{"compound": "MgPdF6(01-12) [R-3]/RbI(110) [Fm-3m] heterojunction", "method": "r2SCAN+rVV10 with HSE06 band edges", "VBO (MgPdF6 relative to RbI) [eV]": -3.43, "CBO (MgPdF6 relative to RbI) [eV]": -3.80}